According to PET-OMAD-S (machine-learned potential), Pb₃Si₅Ge₈ (R3m, No. 160) has an atomic volume of 24.7 Å3/atom.
At the r²SCAN level, BaLaCuSe₃ (Pnma, No. 62) shows an atomic volume of 26.7 Å3/atom.
According to r²SCAN+rVV10, K₃Ca₂USe₆ (C2/m, No. 12) has an atomic volume of 29.1 Å3/atom.
At the r²SCAN level, LiMnIrO6 (C2) shows an atomic volume of 10.6 Å3/atom.